Calculated properties

According to PBEsol, AgCuMg2Cs2Se4 in C2/m, monoclinic (remark: doubtful: the cell and its end members may not have kept one structure) has a CsMgCuSe2–CsMgAgSe2 mixing energy (Cmme endmembers as reference) of -0.970 meV atom⁻¹.